Computed values

[r²SCAN] rhombohedral Ti3ON (space group R3c): formation energy = -1.95 eV per atom